First-principles data

formula & space group & system & method & remark & result \\
\hline
Ga3InN3As & P3m1 & - & r²SCAN+SOC & - & density of states within about 0.2 eV of the Fermi level 0.123 states/eV per atom \\
Sr2CuO4 & I4/mmm & - & AM05 & - & density of states within about 0.2 eV of the Fermi level 0.656 states/eV per atom \\
CoSe & P6_3/mmc & - & r²SCAN+rVV10 & - & density of states within about 0.2 eV of the Fermi level 0.717 states/eV per atom; mean Fermi velocity 3.400 10⁵ m/s \\
VNi & P4/mmm & uniaxial strain ε = -0.5% along [001] & DFT (PBEsol) & - & density of states within about 0.2 eV of the Fermi level 0.937 states/eV per atom; mean Fermi velocity 3.673 10⁵ m/s; energy relative to the unstrained cell 0.326 meV/atom; uniaxial stress, positive in tension -1.401 GPa \\
Ta4Mo3 & R3m & - & DFT (PBEsol) & - & density of states within about 0.2 eV of the Fermi level 0.794 states/eV per atom; energy relative to the C2/m structure 55.55 meV/atom \\
InTa3Bi5 & P6/mmm & using the InTi3Bi5 cell parameters & rMS-RPBEl & doubtful & density of states within about 0.2 eV of the Fermi level 0.524 states/eV per atom \\
Ag3CuRu2 & Amm2 & - & r2SCAN meta-GGA & - & density of states within about 0.2 eV of the Fermi level 0.723 states/eV per atom; spin polarisation near the Fermi level -34.51 %; largest spin moment on one atom 1.720 μB \\
ZrNi4P2 & P42/mnm & (001) surface, 8.9 Å film & vdW-DF3-opt2 & - & density of states within about 0.2 eV of the Fermi level 0.761 states/eV per atom \\
ZrNbAlC & P63mc & - & AM05 & - & density of states within about 0.2 eV of the Fermi level 0.334 states/eV per atom \\
V2NbFe & Fm-3m & - & WC & - & density of states within about 0.2 eV of the Fermi level 0.682 states/eV per atom; mean Fermi velocity 3.997 10⁵ m/s \\
W2IrCo & I4/mmm & - & vdW-DF-cx & - & density of states within about 0.2 eV of the Fermi level 0.491 states/eV per atom; mean Fermi velocity 6.408 10⁵ m/s \\
(100)-oriented Pt4PdCu4 surface & I4/mmm & 8.0 Å thick & r²SCAN+SOC & - & density of states within about 0.2 eV of the Fermi level 0.863 states/eV per atom \\
NaCl-type ZnS & - & - & DFT (PBEsol) & - & density of states within about 0.2 eV of the Fermi level 0.245 states/eV per atom; mean Fermi velocity 3.654 10⁵ m/s \\
Fe6PtPd & Fm-3m & +1% uniaxial strain along [001] & WC & - & density of states within about 0.2 eV of the Fermi level 1.052 states/eV per atom; spin polarisation near the Fermi level -67.10 %; largest spin moment on one atom 2.697 μB; energy relative to the unstrained cell 0.215 meV/atom; uniaxial stress, positive in tension 0.549 GPa \\
SrCuAsF & P4/nmm & - & HSE06 hybrid DFT & - & density of states within about 0.2 eV of the Fermi level 0.291 states/eV per atom \\
Hf3Rh4Ni & P4/mmm & - & MS1 & doubtful: the average over energy may be far from the value at the Fermi level itself, and can even change the other way & density of states within about 0.2 eV of the Fermi level 0.409 states/eV per atom \\
AlB4N3P2 & Cm & - & DFT-LDA & - & density of states within about 0.2 eV of the Fermi level 0.131 states/eV per atom \\
NiZn2Cu4 & R3m & - & r2SCAN meta-GGA & - & density of states within about 0.2 eV of the Fermi level 0.420 states/eV per atom \\
CaCuGeSi2 & I4mm & - & MS2 & - & density of states within about 0.2 eV of the Fermi level 0.196 states/eV per atom \\
(10-10)-oriented La4AsTe3 surface & R-3m & 6.4 Å thick & rev-vdW-DF2 & - & density of states within about 0.2 eV of the Fermi level 0.796 states/eV per atom \\
NaCl-type SiTe & - & - & r²SCAN+rVV10 & - & density of states within about 0.2 eV of the Fermi level 0.237 states/eV per atom; mean Fermi velocity 7.260 10⁵ m/s; energy relative to the Cmc21 structure 277.8 meV/atom \\
Ca3ZnAl3Sn2 & P-62m & - & r2SCAN meta-GGA & - & density of states within about 0.2 eV of the Fermi level 0.329 states/eV per atom \\
Sc6RuGa2 & P-62m & - & r2SCAN meta-GGA & - & density of states within about 0.2 eV of the Fermi level 0.914 states/eV per atom \\
FeAl6Ge2 & P-62m & (10-10) surface, 5.8 Å film & HSE06 hybrid DFT & - & density of states within about 0.2 eV of the Fermi level 0.241 states/eV per atom \\